| Formula | Symmetry | Functional | Remark | Calculated band-gap energy [eV] |
|---|---|---|---|---|
| Tb6OsIr | Amm2 | r2SCAN | 4f levels left out | 0.00 |
| Hg2TeS | P-4m2, #115 | HSE06 | - | 0.15 |
| SnBrF | P4/nmm, #129 | HSE06 | - | 2.66 |
| MgHPO4 | P21 | DD-r2SCANH | - | 10.13 |